Calculated properties

Task: estimate the r2SCAN meta-GGA result for hexagonal UNpTi (P-6m2, hexagonal).
Answer: conventional cell volume 54.03 Å³ and number of atoms in the cell 3

Q: What does HSE06 hybrid DFT give for orthorhombic lanthanum vanadite (Pnma, orthorhombic)?
A: The conventional cell volume is 240.8 Å³ and the number of atoms in the cell is 20.

Task: estimate the PW91 result for tetragonal KAlGe (P4/nmm, tetragonal).
Answer: conventional cell volume 157.6 Å³ and number of formula units Z 2

Task: estimate the DFT-LDA result for cubic TiV2Mo (Fm-3m, cubic).
Answer: conventional cell volume 221.1 Å³ and number of atoms in the cell 16

Q: What does r2SCAN meta-GGA give for tetragonal SmRu2Si2 (I4/mmm, tetragonal)?
A: The conventional cell volume (10 atoms) is 169.4 Å³ and the volume per atom is 16.94 Å³.

Q: What does DFT (PBEsol) give for tetragonal ZnScBi (P4/nmm, tetragonal)?
A: The conventional cell volume is 136.2 Å³ and the number of formula units Z is 2.

Q: What does DFT (PBE) give for chalcopyrite CdSnAs2 (I-42d)?
A: The conventional cell volume is 470.6 Å³, the number of formula units Z is 4 and the volume per atom is 29.41 Å³.

Q: What does r2SCAN meta-GGA give for hexagonal Zr6NiAl2 (P-62m, hexagonal)?
A: The conventional cell volume (9 atoms) is 182.7 Å³ and the volume per atom is 20.30 Å³.